[r2SCAN] Cs3Pb4F12 [Im-3m]: principal component of the electric field gradient at the cesium site = 3.71 ×10²¹ V/m², η of the EFG at Cs = 0.00, absolute value of the nuclear quadrupole coupling constant of cesium = 0.307 MHz, maximum cesium nuclear quadrupole resonance (NQR) frequency = 0.066 MHz, principal component of the electric field gradient at the lead site = 8.07 ×10²¹ V/m², η of the EFG at Pb = 0.00